BaAmP<sub>2</sub>O<sub>8</sub> [C2/c, No. 15]; DFT-r2SCAN; Am spin moment magnitude (with SOC): 4.57 μ_B; total spin moment (SOC included): 4.83 μB per formula unit
C<sub>8</sub>H<sub>12</sub>CuN<sub>4</sub>O<sub>6</sub>V<sub>2</sub> [P2<sub>1</sub>/c, No. 14]; r²SCAN+rVV10; hole density-of-states effective mass: 10 m_e; N<sub>v</sub> at 300 K: 8e+20 per cm³; E(VB) − E(VB−1) in the spin channel of the valence-band maximum: 0.00 eV; magnitude of the VBM offset between spin channels: 0.12 eV
TiMg<sub>2</sub>O<sub>4</sub> [P4<sub>1</sub>22, No. 91], Mg<sub>i</sub>; DFT-HSE06 (remark: further charges may be stable); transition level ε(+2/+1) measured from the VBM: 4.20 eV; transition level ε(+2/+1) measured down from the CBM: 1.03 eV
Ga<sub>6</sub>P<sub>5</sub>As [P31m, No. 157]; DFT-r2SCAN; theoretical largest gap near E<sub>F</sub>: 1.603 eV; theoretical energy of the lowest unoccupied state relative to the highest occupied state: 1.603 eV
ZnTeO<sub>4</sub> [P2/c, No. 13], +2.4% biaxial strain in the (010) plane; DFT-PBEsol; softest optical mode frequency at q = 0 (negative if unstable): 106.6 cm-1
MoV<sub>4</sub>C<sub>4</sub> [I4/m, No. 87]; DFT-r2SCAN; shear modulus: 173 GPa; Young modulus: 425 GPa
AlZn<sub>2</sub>AgSe<sub>4</sub> [I-42m, No. 121], electron carriers; r²SCAN + spin-orbit coupling; Seebeck coefficient α for a doping density of 1e+18/cm³ at 900 K: -394 μV/K; Seebeck coefficient α for a doping density of 1e+19/cm³ at 900 K: -206 μV/K; Seebeck coefficient α for a doping density of 1e+20/cm³ at 900 K: -73 μV/K
antiperovskite InTi<sub>3</sub>N, -0.8% uniaxial strain along [001]; DFT-r2SCAN; strain energy: -0.655 meV/atom; applied uniaxial stress (σ > 0 for tension): 1.191 GPa
Co<sub>9</sub>ZrSc<sub>2</sub> [R-3m, No. 166]; DFT-r2SCAN; ΔH<sub>f</sub>: -0.19 eV per atom
RuLiO<sub>3</sub> [Pnma, No. 62], (001) surface plane, 10.0 Å film; DFT-HSE06; surface ionisation energy: 6.24 eV
(As<sub>x</sub>Sb<sub>1−x</sub>)<sub>2</sub>Te<sub>3</sub> (x = 0.1) [R-3m, No. 166], random substitutional alloy; r²SCAN+rVV10; enthalpy of mixing: 3.3 meV/atom; symmetric Margules parameter W: 0.092 eV per shared site; crystal density: 6.33 g/cc; relative volume deviation from Vegard's law: 0.0 %
TaAl<sub>2</sub>O<sub>5</sub> [P1, No. 1]; DFT-r2SCAN; theoretical lowest direct bandgap: 1.99 eV